Computed values

According to a model fitted to full electron-phonon transport (PBEsol, on bands fitted to HSE06's), ErO4Rb5 (Pmmn) has a best power factor with electrons, as a mean over directions, by a model fitted to full matrix elements of 1.4 μW/(cm K²).